Within DFT-r2SCAN, K2WO4 [C2/m] is found to have a largest phonon frequency in the Brillouin zone of 943 1/cm.